Ag2CdGeSeS3 (space group Cm)
functional: DFT-HSE06
magnetic moment per atom: 0.0 μ_B/atom

Bi2As2Se3 (space group R-3m)
functional: optB86b-vdW
magnetic moment per atom: 0.0 μ_B/atom

Ba3 Fe2 Mo1 O9 (space group P3̄m1)
functional: r2SCAN+U
magnetic moment per atom: 0.0 μ_B/atom

gupeiite (triiron silicide)
functional: DFT-r2SCAN
magnetic moment per atom: 1.6 μ_B/atom
experiment: saturation moment per atom = 1.15 μB (D0_3, polycrystal, 300 K, MPMS magnetometry)

F7 Fr1 Hg2 (space group Cmmm)
functional: r2SCAN+rVV10
magnetic moment per atom: 0.0 μ_B/atom

CoPtO2 (space group R-3m)
functional: DFT-r2SCAN
magnetic moment per atom: 0.0 μ_B/atom

C1 La1 Mn1 (space group P4/nmm)
functional: r2SCAN+rVV10
magnetic moment per atom: 0.6 μ_B/atom

Li3 Mn3 Ni1 O8 (space group P1̄)
functional: r2SCAN+U
remark: the magnetic order is undecided
magnetic moment per atom: 0.5 μ_B/atom

V2MnB2 (space group Immm)
functional: DFT-r2SCAN
magnetic moment per atom: 0.0 μ_B/atom

W2ReC3 (space group P-62m)
functional: DFT-r2SCAN
magnetic moment per atom: 0.0 μ_B/atom

FeGe8As7Te20 (space group Cm)
functional: r2SCAN+rVV10
magnetic moment per atom: 0.0 μ_B/atom

Fe1 Lu1 O6 Sr2 (space group Fm3̄m)
functional: vdW-DF2
remark: not the ground state
magnetic moment per atom: 0.3 μ_B/atom